According to r2SCAN+rVV10, amorphous Ge0.27As0.19Te0.54 (remark: a learned potential made the glass; this method failed its lab check; its conductivities tend to be low) has a thermal conductivity (Allen-Feldman, 600 K) of 0.135 W/mK.
According to r2SCAN+U, DyCrO4 [I4_122, tetragonal] has a mean Bader effective charge QB of Dy of 2.27 e, a mean Bader effective charge QB of Cr of 2.11 e and a mean Bader effective charge QB of O of -1.10 e.
According to r2SCAN meta-GGA, Ca2SiS4 [Ama2, orthorhombic] has an E_f of -1.76 eV atom⁻¹.
According to r2SCAN meta-GGA, beta-Ga2O3 [C2/m, monoclinic] (+2% biaxial strain in the (001) plane) has a softest optical mode frequency at q = 0 (negative if unstable) of 111.1 cm^-1, a relative permittivity εr (electronic contribution, averaged over directions) of 3.822 and a zero-frequency electronic refractive index (directional average) of 1.955. In experiments on unstrained Ga2O3 (C2/m), the electronic permittivity is 3.61 and the refractive index is 1.92 (at 589 nm).
At the r2SCAN meta-GGA level, Y4CuGe8 [Pmm2] shows a number of 4d electrons per yttrium atom in filled states of 2.2, an yttrium 4d band centre (filled states only, Fermi level at zero) of -2.50 eV, a number of 3d electrons per copper atom in filled states of 9.7, a copper 3d band centre (filled states only, Fermi level at zero) of -4.00 eV, a number of 4s electrons per germanium atom in filled states of 1.4 and a germanium 4s band centre (filled states only, Fermi level at zero) of -8.41 eV.
At the ensemble Monte Carlo (on r2SCAN's valleys corrected by HSE06) level, LiCu2AsS4 [I-42m, tetragonal] (bands: hse06, direction: fastest, kelvin: 300, field: 100, length: 50) shows a μe along the field (Monte Carlo) of 35 cm²/(V s).
At the HISS level, a neutral Al interstitial in RhCo2Al4 [R-3m] (28-atom cell) shows a density of states N(E) averaged over approximately EF ± 0.4 eV of 0.209 states/eV per atom.
At the r2SCAN meta-GGA level, Sr2Mn3Bi2O2 [I4/mmm, tetragonal] shows a plasma energy ħω_p of 1.01 eV, a square root of the mean-square Fermi velocity of 2.00 ×10⁵ m/s, an interconnect figure of merit ρλ of 126 ×10⁻¹⁶ Ω m², a minimum plasma frequency of 0.18 eV, a largest principal plasma frequency of 1.24 eV and a resistivity × MFP along the best axis of 86.1 ×10⁻¹⁶ Ω m².
According to r2SCAN+rVV10 with HSE06 band edges, CaF2(111) covered by Ni(001) has an Ec − EF at the interface of 3.69 eV.
According to HSE06+D3(BJ), C24H15F6O8PS8 [P-1, triclinic] has a theoretical Eg of 0.26 eV.
At the r2SCAN+rVV10 level, LaBiIn2Te4 [P2/m, monoclinic] shows a lanthanum phonon band centre of 97 cm^-1, a bismuth phonon band centre of 53 cm^-1, an indium phonon band centre of 59 cm^-1 and a tellurium phonon band centre of 81 cm^-1.
According to HSE06 + spin-orbit coupling, holes in ZrPdSi [Pnma] has a peak thermoelectric power factor per relaxation time at 300 K of 9.4 ×10¹⁰ W/(m K² s), a peak thermoelectric power factor per relaxation time at 600 K of 18 ×10¹⁰ W/(m K² s) and a peak thermoelectric power factor per relaxation time at 900 K of 18 ×10¹⁰ W/(m K² s).
At the r2SCAN+rVV10 level, La2PbTe [P4/mmm, tetragonal] shows a shear modulus of 28 GPa and a Young's modulus E of 71 GPa.
At the r2SCAN meta-GGA level, V2MnRh3 [Cmmm, orthorhombic] shows a C11 of 257 GPa, a C12 of 152 GPa, a C13 of 172 GPa, a C22 of 282 GPa, a C23 of 165 GPa and a C33 of 327 GPa.
According to r2SCAN meta-GGA, La2AgBiS5 [Pnma, orthorhombic] has a r2SCAN band gap before spin-orbit correction of 1.54 eV.
According to r2SCAN meta-GGA, ScPd4Ag [C2/m, monoclinic] (remark: metallic, and in good metals electrons carry most of the heat) has a K/μ of 2.97, a vl of 4.64 km s⁻¹, a transverse sound velocity of 2.24 km s⁻¹, a mean sound speed of 2.52 km s⁻¹, a Debye temperature θD of 298 K and a minimum lattice thermal conductivity of 0.80 W/mK.
At the r2SCAN meta-GGA level, BaNi4Ga6 [P-6m2, hexagonal] shows an ε″ (interband, 0.5 eV) of 81, an ε″ (interband, 0.75 eV) of 73, an ε″ (interband, 1 eV) of 45, an ε″ (interband, 1.25 eV) of 33, an ε″ (interband, 1.5 eV) of 27 and an ε″ (interband, 2 eV) of 16.
At the r2SCAN+rVV10 level, C13H11NO5 [P-1] shows an electron DOS mass mde of 8.3 m0, a NC (300 K) of 6e+20 cm^-3, a ΔE to next CB of 0.03 eV, a mh of 5.4 m0, a valence-band density-of-states effective mass of 5.7 m0 and a hole effective density of states (Nv) at 300 K of 3.4e+20 cm^-3.
According to r2SCAN meta-GGA, EuIrSi3 [I4mm, tetragonal] has a volumetric expansion from zero-point vibrations relative to the static lattice of 0.50 % of volume, a 300 K volume of 17.79 Å³/atom, a crystal density (300 K) of 8.00 g cm⁻³, a bulk modulus K0 in the static approximation of 121 GPa, a bulk modulus K at T = 0 K of 119 GPa and a bulk modulus K at T = 300 K of 116 GPa.
According to r2SCAN meta-GGA, ZnGa2TeS3 [P1, triclinic] (remark: signs depend on the cell's orientation) has an ionic contribution to the clamped EO tensor element r63 of 0.44 pm/V, an ionic contribution to the clamped EO tensor element r41 of 0.50 pm/V, an ionic contribution to the clamped EO tensor element r52 of 0.43 pm/V, an ionic contribution to the clamped EO tensor element r11 of 0.70 pm/V, an ionic contribution to the clamped EO tensor element r53 of 0.47 pm/V and an ionic contribution to the clamped EO tensor element r31 of 0.19 pm/V.
At the DFT (PBEsol) level, HfMn3Ga8 [P3m1, trigonal] (at 6 GPa) shows an average volume per atom of 14.8 Å³/atom.
According to PET-OMat-S (machine-learned potential), Sn6STe5 [P-3m1, trigonal] (-3% biaxial strain in the (10-10) plane) has a softest optical mode frequency at q = 0 (negative if unstable) of -50.74 cm^-1.
At the HSE06 hybrid DFT level, NbMoB4 [P6/mmm] (1 + 1 superlattice) shows a density of states N(E) averaged over approximately EF ± 0.4 eV of 0.319 states/eV per atom.
At the r2SCAN meta-GGA level, Ti2GeSiO8 [I-4] (remark: doubtful) shows an electron effective mass m* of 3.65 m0.
According to r2SCAN+rVV10, SrZn2Sb2 [P-3m1, trigonal] has a real dielectric function ε1(633 nm) of 21 and an imaginary part of the dielectric function at 633 nm of 6.8.
At the r2SCAN+U level, Mg4W2O9 [C2/c] shows a Curie point temperature of 8.6 K, a MFA critical temperature Tc of 34 K, a Curie-Weiss temperature θCW of 34 K, a magnon bandwidth W of 34 meV, a spin-wave stiffness of 16 meV Å² and an A_exch of 0.08 pJ/m.
According to r2SCAN+D4, Nb2VSe6S3 [P2_1/m, monoclinic] (remark: the magnetic order is undecided) has a maximum magnetic moment on an individual atom of 1.03 μ_B, a net magnetization of 0.00 T, an absolute DOS spin polarization at EF of 0.00 % and an energy of the lowest non-ferromagnetic order relative to the ferromagnetic state of -3 meV per magnetic atom.
According to G0W0 with the Bethe-Salpeter equation (from r2SCAN), La3YO6 [R-3, rhombohedral] has a theoretical optical band gap (G0W0-BSE) of 5.72 eV, a lowest zero-momentum exciton energy EX (G0W0/BSE) of 5.74 eV and a theoretical binding energy of the exciton associated with the optical gap of 0.41 eV.
According to DFT (PBEsol), TiCo6Al6 [Immm, orthorhombic] (-1% biaxial strain in the (001) plane) has a unit-cell parameter a of 4.814 Å, a unit-cell parameter b of 7.907 Å, a unit-cell edge length c of 8.411 Å, a theoretical density of 5.843 g cm⁻³, an avg. NN distance rNN of 2.435 Å and a shortest Ti–neighbor distance in the first coordination shell of 2.614 Å.
According to r2SCAN meta-GGA, DyErO2S [P3m1] has an in-plane (ab) hole effective mass of 0.76 m0 and a hole effective mass along c of 5.5 m0.
According to r2SCAN + spin-orbit coupling, Sr2AgCuSe2F2 [P-4m2] has an intrinsic σ/τ along the a axis at 900 K of 0.00092 ×10¹⁸ per Ω m s and a conductivity-to-relaxation-time ratio (undoped, c direction, 900 K) of 0.00048 ×10¹⁸ per Ω m s.
According to r2SCAN with HSE06 band edges, an Al self-interstitial (Al_i) in GaAl7O12 [R-3, rhombohedral] has a (0/+1) CTL above the VBM of 7.35 eV and a (0/+1) CTL below the CBM of 0.05 eV.